DFT results

Q: What does r2SCAN+rVV10 give for non-crystalline Ge0.25Si0.22Se0.53 (remark: a learned potential made the glass; this method failed its lab check; its conductivities tend to be low)?
A: The Allen-Feldman thermal conductivity at 300 K is 0.185 W/(m K) and the thermal diffusivity at 300 K is 0.134 mm²/s.

Task: estimate the r2SCAN result for a TaSi2/ZnO(0001) Schottky contact.
Answer: interface energy -0.57 J/m²